Computed values

crystal & symmetry & method & result \\
\hline
Cd1 Cs2 Sn1 Te4 & #121 & PET-MAD-S 1.6+D3(BJ) (machine-learned potential) & volume of the conventional unit cell (16 atoms) 620.4 Å³ \\
RbNiI3 & P63/mmc & r2SCAN+rVV10 & volume of the conventional unit cell (20 atoms) 691.0 Å³ \\
FeNbO4 & Pnc2 & r2SCAN & volume of the conventional unit cell (Z = 2) 130.7 Å³; volume per atom 10.89 Å³ \\
Al4 Hg3 In1 Zn4 & #107 & optPBE-vdW & volume of the conventional unit cell 485.3 Å³; number of atoms in the cell 24; volume per atom 20.22 Å³ \\
KNi16Be12HgSe4 & P4/mmm & r2SCAN & volume of the conventional unit cell 415.8 Å³; number of atoms in the cell 34; volume per atom 12.23 Å³ \\
Ba2SrCaO4 & P2/m & r2SCAN+D3(BJ) & volume of the conventional unit cell 144.3 Å³; number of formula units Z 1; volume per atom 18.04 Å³ \\
antimony telluride & #62 & PET-OMat-S+D3(BJ) (machine-learned potential) & volume of the conventional unit cell 636.1 Å³; number of formula units Z 4; volume per atom 31.81 Å³ \\
silver aluminum telluride & #156 & PBEsol & volume of the conventional unit cell (4 atoms) 121.3 Å³; volume per atom 30.33 Å³ \\
AgHg2InSe4 & Cm & r2SCAN+rVV10 & volume of the conventional unit cell (16 atoms) 450.4 Å³ \\
cesium manganese iodide & #194 & PET-OMat-S (machine-learned potential) & volume of the conventional unit cell (Z = 2) 428.3 Å³; volume per atom 42.83 Å³ \\
CaZn2P2 & P-3m1 & PET-OMat-S (machine-learned potential) & volume of the conventional unit cell 97.00 Å³; number of formula units Z 1; volume per atom 19.40 Å³ \\
Ge2 S1 Te2 & #36 & r2SCAN+rVV10 & volume of the conventional unit cell (20 atoms) 512.0 Å³ \\
Mn3 Ni4 Zr2 & #12 & r2SCAN & volume of the conventional unit cell (18 atoms) 250.0 Å³; volume per atom 13.89 Å³ \\
Mo2 P4 Ta1 Ti1 & #38 & BEEF-vdW & volume of the conventional unit cell (Z = 2) 240.5 Å³ \\
Bi9 Cd4 Sr9 & #55 & MACE-MPA-0 (machine-learned potential) & volume of the conventional unit cell (Z = 2) 1565 Å³; volume per atom 35.57 Å³ \\
La6Gd2O11 & P63/mmc & r2SCAN & volume of the conventional unit cell (38 atoms) 662.7 Å³ \\